rhombohedral Na₃GdI₃Br₃ (space group #146) was studied in r2SCAN+rVV10, where its valence band edge splitting ΔEv between spin channels equals 0.04 eV and its onset of opposite-spin states above the bottom of the conduction band equals 1.03 eV. Within r2SCAN+rVV10, K3Y2PuS6 (space group C2/m) is found to have a valence band edge splitting ΔEv between spin channels of 1.49 eV and an onset of opposite-spin states above the bottom of the conduction band of 0.47 eV.